Simulation summary

* cubic Ca₃MgN in Pm-3m: r2SCAN+D3(BJ) conventional cell volume (Z = 1) 123.2 Å³
* Ta2NbWRu2 in Cmmm: HSE12s unit cell volume 190.6 Å³, number of formula units Z 2
* orthorhombic Ca₂Co₃Si₄ in Ibam: DFT-PBE cell volume (36 atoms) 584.6 Å³
* NaZnSb in P4/nmm: PET-MAD-S 1.6 (machine-learned potential) unit cell volume (Z = 2) 144.5 Å³, volume per atom 24.09 Å³